SrOs$_{2}$O$_{8}$ (space group #12)
functional: r2SCAN+rVV10
exfoliation energy: 24.2 meV/Å²
exfoliation energy: 82 meV/atom
exfoliation energy without relaxing the layer: 32.1 meV/Å²